formula  functional  remark  zero-frequency dielectric constant
amorphous Si93Mg7 oxynitride with 40% N  DFT (r2SCAN)  a learned potential made the glass  5.933
a-Te0.53Sb0.25Ga0.16Se0.06  DFT (r2SCAN)  a learned potential made the glass  30.568
a-Ta0.65Zn0.35O1.98  DFT (r2SCAN)  a learned potential made the glass  16.318
amorphous In55Si26W19 oxide  DFT (r2SCAN)  a learned potential made the glass  11.155
a-Si0.68Al0.22Ti0.1O1.89  DFT (r2SCAN)  a learned potential made the glass  4.825
amorphous silicon calcium yttrium oxynitride (Si0.69Ca0.26Y0.05O0.468N0.832)  DFT (r2SCAN)  a learned potential made the glass  9.715
amorphous La32Zr7Te61 oxide  DFT (r2SCAN)  a learned potential made the glass  18.7
amorphous Sn64Ga27Zn9 oxide  DFT (r2SCAN)  a learned potential made the glass  13.576